Calculated properties

Compound & Symmetry & Method & B0 [GPa] \\
\hline
RuSn & P2_13, no. 198 & r²SCAN & 169 \\